DFT results

When the zinc telluride (111)B (F-43m)/manganese telluride (0001) (P6$_3$/mmc) heterojunction is calculated with r2SCAN+rVV10 with HSE06 band edges, the VBM of ZnTe relative to MnTe is 0.555 eV and the CBM of ZnTe relative to MnTe is 1.52 eV.

When the silver indium selenide (110) (I-42d)/AlInAs$_2$ (100) (P-4m2) [zincblende (110)] heterojunction is calculated with r2SCAN+rVV10 with HSE06 band edges (remark: not checked against measurements), the VBM of AgInSe$_2$ relative to AlInAs$_2$ is -0.51 eV and the CBM of AgInSe$_2$ relative to AlInAs$_2$ is -1.02 eV.

When the zinc germanium phosphide (110) (I-42d)/zinc germanium arsenide (110) (I-42d) heterojunction is calculated with r2SCAN+rVV10 (remark: not checked against measurements), the VBM of ZnGeP$_2$ relative to ZnGeAs$_2$ is -0.41 eV and the CBM of ZnGeP$_2$ relative to ZnGeAs$_2$ is 0.40 eV.

When I-42d CdSnP2(110) on P4mm BaTiO3(100), fit 4 is calculated with r2SCAN+rVV10 with HSE06 band edges, the VBM of CdSnP$_2$ relative to BaTiO$_3$ is 2.24 eV and the CBM of CdSnP$_2$ relative to BaTiO$_3$ is 0.153 eV.

When the tin selenide (111) (Cmcm)/barium hexafluorogermanate (01-12) (R-3m) heterojunction is calculated with r2SCAN+rVV10 with HSE06 band edges, the VBM of SnSe relative to BaGeF$_6$ is 5.84 eV and the CBM of SnSe relative to BaGeF$_6$ is -2.22 eV.